Computed values

1. Cu3SbTe4 (space group Pmm2), ordered variant in Aem2: HSE06 hybrid DFT (remark: doubtful: it includes the strain energy of another functional's geometry) energy per atom referenced to the I-42m atomic arrangement 76.86 meV/atom
2. AgHg2InSe4 (space group C2): r2SCAN meta-GGA energy per atom referenced to the I-42m atomic arrangement 2.284 meV/atom
3. AsCd4ISe2 (space group C2): revTPSS (remark: doubtful: it includes the strain energy of another functional's geometry) energy per atom referenced to the I-42m atomic arrangement -3.905 meV/atom
4. Br4HgLi2 (space group Aem2): HISS (remark: doubtful: it includes the strain energy of another functional's geometry) energy per atom referenced to the I-42m atomic arrangement 19.05 meV/atom